We ran r²SCAN on Cs2Co2O5 (P63) and found that its mass per unit volume is 3.73 g/cc, its ΔE vs. competing phases is 78 meV per atom and its atomisation energy per atom is 4.11 eV atom⁻¹.
We ran r²SCAN on Ba2PuPoO6 (C2/m) and found that its mass per unit volume is 8.10 g/cc, its ΔE vs. competing phases is -1 meV per atom and its atomisation energy per atom is 5.30 eV atom⁻¹.
We ran HSE on AuCrS2 (R-3m) and found that its theoretical minimum direct band gap is 2.64 eV.
When Rb2InGaH4 (Pmma) (gap: HSE06, wavelength: 589, thickness: 500) is calculated with an independent-particle absorption spectrum (r2SCAN, shifted to HSE06's gap), the theoretical energy of the absorption threshold above the fundamental gap is 0.48 eV, the n(589 nm) is 2.50 and the refractive-index anisotropy at 589 nm is 1.441.
When SrHg (Pm-3m) is calculated with GGA-PBE, the theoretical bandgap energy is 0.00 eV.
We ran r²SCAN on KAsH2 (C2) and found that its high-frequency dielectric constant ε∞ (r2SCAN) is 3.39.
We ran PET-OMat-S (machine-learned potential) on ScPt2In (Fm-3m) and found that its wavenumber of the lowest-lying optical phonon at the Brillouin zone centre (negative if imaginary) is 53.08 cm^-1.
When elpasolite Cs2KScCl6 is calculated with G0W0 with the Bethe-Salpeter equation (from r2SCAN), the theoretical Eg^opt (G0W0+BSE) is 5.62 eV, the lowest direct excitonic transition energy from G₀W₀ and the Bethe–Salpeter equation is 5.63 eV and the theoretical binding energy of the exciton associated with the optical gap is 2.07 eV.